DFT results

## L12 ZrIr3 in Pm-3m
DFT (LDA) results
remark: without LO-TO splitting
maximum zone-center phonon frequency (no LO-TO splitting): 215 cm^-1

## CaPtAl in P-62m
DFT-HSE06 results
remark: without LO-TO splitting
maximum zone-center phonon frequency (no LO-TO splitting): 339 cm^-1

## AgY<sub>2</sub>In in P4/mmm, #123
DFT-HSE06 results
remark: without LO-TO splitting
maximum zone-center phonon frequency (no LO-TO splitting): 153 cm^-1

## Ni<sub>5</sub>Sn in P-62m, #189
DFT-r2SCAN results
remark: doubtful; without LO-TO splitting
maximum zone-center phonon frequency (no LO-TO splitting): 272 cm^-1

## CuBSSe in Cc, #9
SevenNet-l3i5 (machine-learned potential) results
remark: without LO-TO splitting
maximum zone-center phonon frequency (no LO-TO splitting): 625 cm^-1

## Hf<sub>4</sub>Sr<sub>3</sub>BaO<sub>12</sub> in Amm2, #38
MACE-MPA-0 (machine-learned potential) results
remark: without LO-TO splitting
maximum zone-center phonon frequency (no LO-TO splitting): 775 cm^-1

## AlCuAuZr in F-43m, #216
EAM (force field) results
remark: without LO-TO splitting
maximum zone-center phonon frequency (no LO-TO splitting): 203 cm^-1

## VSi<sub>2</sub>O<sub>6</sub> in C2/c, #15
r2SCAN+U results
remark: has imaginary modes; without LO-TO splitting
maximum zone-center phonon frequency (no LO-TO splitting): 1138 cm^-1

## Ga<sub>4</sub>GeSb<sub>2</sub>Te in I-42m, #121
DFT-r2SCAN results
remark: without LO-TO splitting
maximum zone-center phonon frequency (no LO-TO splitting): 271 cm^-1

## Cu<sub>7</sub>Ru in Fm-3m, #225
PET-OMat-S (machine-learned potential) results
remark: without LO-TO splitting
maximum zone-center phonon frequency (no LO-TO splitting): 263 cm^-1

## FeMoO4Cl in #129
r2SCAN+U results
remark: without LO-TO splitting
maximum zone-center phonon frequency (no LO-TO splitting): 990 cm^-1

## Ca2PtH4 in I4/mmm
DFT-r2SCAN results
remark: without LO-TO splitting
maximum zone-center phonon frequency (no LO-TO splitting): 2088 cm^-1

## ZnHg<sub>2</sub>BeTe<sub>4</sub> in Pmm2, #25
MACE-MPA-0 (machine-learned potential) results
remark: without LO-TO splitting
maximum zone-center phonon frequency (no LO-TO splitting): 426 cm^-1

## ordered Na<sub>0.8</sub>K<sub>0.2</sub>I in Immm, #71
PET-OMat-S (machine-learned potential) results
remark: without LO-TO splitting
maximum zone-center phonon frequency (no LO-TO splitting): 145 cm^-1

## KNa2VO4 in I-42m, at 2.5 GPa
PET-MAD-S 1.6 (machine-learned potential) results
remark: without LO-TO splitting
maximum zone-center phonon frequency (no LO-TO splitting): 834 cm^-1

## Cu<sub>2</sub>Ag<sub>2</sub>Ni<sub>3</sub> in C2/m, #12
EAM (force field) results
remark: without LO-TO splitting
maximum zone-center phonon frequency (no LO-TO splitting): 222 cm^-1